{"compound": "B4 magnesium sulfide", "method": "DFT (r2SCAN)", "cell volume V (4 atoms) [Å³]": 90.76}
{"compound": "ScAu2LaO4", "space_group": "No. 12", "method": "optPBE-vdW", "volume of the conventional unit cell (Z = 2) [Å³]": 271.3}
{"compound": "Mo2V7", "space_group": "No. 12", "method": "DFT (r2SCAN)", "cell volume (18 atoms) [Å³]": 248.4, "volume per atom [Å³]": 13.80}
{"compound": "CaTa2O6", "space_group": "Pmc21", "method": "DFT (r2SCAN)", "volume of the unit cell (18 atoms) [Å³]": 232.4}
{"compound": "Zn2Ge3Sn3O8", "space_group": "No. 99", "method": "DFT (LDA)", "conventional cell volume [Å³]": 237.5, "number of formula units Z": 1}
{"compound": "Ga2Co2Ca", "space_group": "No. 139", "method": "DFT (r2SCAN)", "cell volume [Å³]": 167.7, "number of formula units Z": 2}
{"compound": "WTiZnLiO6", "space_group": "No. 146", "method": "r2SCAN+rVV10", "conventional cell volume (hexagonal axes) [Å³]": 311.4, "number of atoms in the cell": 30, "volume per atom [Å³]": 10.38}
{"compound": "In2NAs", "space_group": "No. 156", "method": "MACE-MPA-0 (machine-learned potential)", "unit cell volume [Å³]": 87.56, "number of formula units Z": 1}
{"compound": "ZnKH2F", "space_group": "No. 62", "method": "DFT (r2SCAN)", "cell volume (Z = 4) [Å³]": 322.8}
{"compound": "Rb4GeP4Se12", "space_group": "No. 29", "method": "r2SCAN0", "unit cell volume [Å³]": 2669, "number of atoms in the cell": 84, "volume per atom [Å³]": 31.77}
{"compound": "HfPdGa", "space_group": "P-6m2", "method": "DFT (PBEsol)", "unit cell volume [Å³]": 49.51, "number of formula units Z": 1, "volume per atom [Å³]": 16.50}
{"compound": "Zr4Ti4Si3Ge", "space_group": "I4mm", "method": "HISS", "unit-cell volume (24 atoms) [Å³]": 420.9}
{"compound": "Ca2Sr2Sb2S", "space_group": "No. 139", "method": "PET-OMAD-S (machine-learned potential)", "cell volume V [Å³]": 446.6, "number of formula units Z": 2}
{"compound": "Cu2MgO3", "space_group": "No. 59", "method": "DFT (PBEsol)", "cell volume V (Z = 2) [Å³]": 119.6}
{"compound": "TiNbSe4", "space_group": "P2/m", "method": "r2SCAN+D4", "unit-cell volume [Å³]": 134.0, "number of atoms in the cell": 6}
{"compound": "V2RuB2", "space_group": "P4/mbm", "method": "DFT (r2SCAN)", "unit cell volume [Å³]": 99.60, "number of formula units Z": 2, "volume per atom [Å³]": 9.960}
{"compound": "Hg2Cd2SeTe3", "space_group": "No. 25", "method": "Stillinger-Weber (force field)", "conventional cell volume [Å³]": 258.2, "number of formula units Z": 1}
{"compound": "Bi2CoO5", "space_group": "P21", "method": "r2SCAN+U+rVV10", "unit cell volume [Å³]": 826.2, "number of formula units Z": 8}
{"compound": "ilmenite-type MgGeO3", "space_group": "R-3", "method": "DFT (r2SCAN)", "unit cell volume (hexagonal axes, Z = 6) [Å³]": 291.9}
{"compound": "YLa7O12", "space_group": "No. 6", "method": "DFT (PBEsol)", "cell volume [Å³]": 302.4, "number of formula units Z": 1}
{"compound": "Sn3MoS7Se", "space_group": "No. 156", "method": "r2SCAN+rVV10", "volume of the unit cell [Å³]": 265.4, "number of formula units Z": 1, "volume per atom [Å³]": 22.12}
{"compound": "NbTaGa2O8", "space_group": "No. 3", "method": "MACE-MPA-0 (machine-learned potential)", "unit cell volume (12 atoms) [Å³]": 132.6}
{"compound": "Cu4MgP2", "space_group": "No. 12", "method": "DFT (PBEsol)", "cell volume [Å³]": 187.8, "number of formula units Z": 2}
{"compound": "Hg3STe2", "space_group": "No. 119", "method": "DFT (PBE)", "cell volume (Z = 2) [Å³]": 399.2, "volume per atom [Å³]": 33.27}
{"compound": "Ra3O2F4", "space_group": "No. 71", "method": "r2SCAN+rVV10", "unit cell volume [Å³]": 378.5, "number of atoms in the cell": 18}
{"compound": "HgCdSSe", "space_group": "No. 160", "method": "PET-MAD-S 1.6 (machine-learned potential)", "cell volume (hexagonal axes) [Å³]": 330.1, "number of formula units Z": 3, "volume per atom [Å³]": 27.51}
{"compound": "bcc strontium", "method": "DFT (LDA)", "unit cell volume (2 atoms) [Å³]": 92.63, "volume per atom [Å³]": 46.32}
{"compound": "Ag2BaAs2", "space_group": "No. 139", "method": "PET-MAD-S 1.6 (machine-learned potential)", "unit cell volume [Å³]": 234.7, "number of formula units Z": 2, "volume per atom [Å³]": 23.47}
{"compound": "Ni3MnCo4B4", "space_group": "No. 38", "method": "SevenNet-0 (machine-learned potential)", "unit cell volume (Z = 2) [Å³]": 212.3, "volume per atom [Å³]": 8.845}
{"compound": "Al3Ir2RuSc3", "space_group": "No. 189", "method": "PET-OMAD-S (machine-learned potential)", "unit cell volume (9 atoms) [Å³]": 146.6}
{"compound": "VCs2Cl6", "space_group": "No. 139", "method": "r2SCAN+U+rVV10", "conventional cell volume (18 atoms) [Å³]": 517.0}
{"compound": "Ni2FeCo", "space_group": "No. 99", "method": "MACE-MPA-0 (machine-learned potential)", "cell volume V (Z = 1) [Å³]": 44.86}